First-principles data

1. Cs2TeO4 (space group I-42m): DFT (LDA) volume of the unit cell (Z = 2) 432.0 Å³, volume per atom 30.86 Å³
2. alpha-Cr: DFT-PBEsol volume of the unit cell (2 atoms) 22.25 Å³, volume per atom 11.12 Å³
3. MnCoNi2 (space group No. 47): MEAM (force field) volume of the unit cell (Z = 1) 45.27 Å³, volume per atom 11.32 Å³
4. CsTa8Si8N20 (space group P-6m2): DFT (r2SCAN) volume of the unit cell (37 atoms) 471.8 Å³
5. Cd2STe (space group Cm): DFT-PBEsol volume of the unit cell 933.7 Å³, number of formula units Z 8, volume per atom 29.18 Å³
6. In3CuSn (space group No. 8): PET-OMat-S (machine-learned potential) volume of the unit cell 239.4 Å³, number of atoms in the cell 10, volume per atom 23.94 Å³
7. GaB4N3P2 (space group No. 160): PET-OMAD-S (machine-learned potential) volume of the unit cell (hexagonal axes) 277.5 Å³, number of atoms in the cell 30
8. MgZn4S4Se (space group No. 160): DFT-PBEsol volume of the unit cell (hexagonal axes) 614.8 Å³, number of formula units Z 3, volume per atom 20.49 Å³
9. D022 NbPd3: DFT (r2SCAN) volume of the unit cell 122.1 Å³, number of formula units Z 2, volume per atom 15.27 Å³
10. As2Te2Se (space group No. 4): rev-vdW-DF2 volume of the unit cell 570.2 Å³, number of formula units Z 4, volume per atom 28.51 Å³
11. W7Mo (space group No. 115): DFT-PBEsol volume of the unit cell (8 atoms) 127.4 Å³
12. MgRh6As4 (space group No. 187): DFT-PBE volume of the unit cell (Z = 1) 170.5 Å³, volume per atom 15.50 Å³